DFT results

| crystal | theory | spacing [Å] |
|---|---|---|
| Pd(001) on TiO2(001) (anatase type) | r2SCAN+rVV10 | 1.72 |